Calculated properties

- Ca1 In1 Ni2 Zn2 [No. 164]: WC electronic DOS in a window of about ±0.2 eV centered on the Fermi energy 0.422 states/eV per atom
- Mg2IrAl3 [P63/mmc]: r²SCAN DOS at E_F with SOC 0.40 per eV per atom, cohesive energy E_c including the spin-orbit interaction 3.91 eV per atom
- Cu2 In3 [No. 164]: r²SCAN ρ 8.13 g/cm3
- Co1 P1 Zr1 [No. 194]: r²SCAN average volume per atom 14.6 A^3/atom